Calculated properties

At the r2SCAN+U level, Mn2P3O10 (space group P-1) shows a volume of 15.3 Å³ per atom.
At the r2SCAN level, BaLaZn4 (space group P6/mmm, no. 191) shows an interband ε2 (3 eV) of 7.7 and an interband ε2 (5 eV) of 5.3.
At the r2SCAN level, AgAuS4 (space group P2/c) shows a bulk over shear modulus of 2.24, a longitudinal sound speed of 3.45 km/s, a transverse sound speed of 1.82 km/s, a mean sound speed of 2.04 km/s, a Debye temperature of 220 K and a minimum lattice thermal conductivity of 0.52 W/(m K).
At the r2SCAN+rVV10 level, Rb3ScU2S6 (space group C2/m, no. 12) shows a states at the Fermi level of 0.099 per eV per atom.